First-principles data

With PET-OMAD-S (machine-learned potential), we obtain for LaAgMgIn4 (space group P4/mmm) a unit-cell volume of 172.1 Å³, a number of atoms in the cell of 7 and a volume per atom of 24.59 Å³.
Calculations on LaAgOS (space group I-4m2) with PBE yield a unit-cell volume (Z = 4) of 329.3 Å³ and a volume per atom of 20.58 Å³.
Calculations on alpha-WO<sub>3</sub> (space group P4/ncc) with PET-OMat-S (machine-learned potential) (remark: doubtful) yield a unit cell volume of 229.5 Å³ and a number of formula units Z of 4.
Calculations on intermetallic ScNiAl (space group P6<sub>3</sub>/mmc) with r2SCAN yield a cell volume of 95.13 Å³ and a number of atoms in the cell of 6.
With HSE06+D3, we obtain for CuMgAuGeTe4 (space group I-4) a unit cell volume of 452.0 Å³ and a number of atoms in the cell of 16.
With r2SCAN+rVV10, we obtain for Ni<sub>8</sub>GaSi (nickel gallium silicide) (space group P4/m) a conventional cell volume of 106.3 Å³, a number of formula units Z of 1 and a volume per atom of 10.63 Å³.
Calculations on Fr<sub>2</sub>Cd<sub>2</sub>Te<sub>2</sub>S (space group C2/m) with r2SCAN+rVV10 yield a cell volume of 531.6 Å³, a number of atoms in the cell of 14 and a volume per atom of 37.97 Å³.
Calculations on V6O13 (space group C2/m) with AM05 yield a unit-cell volume of 426.4 Å³ and a number of formula units Z of 2.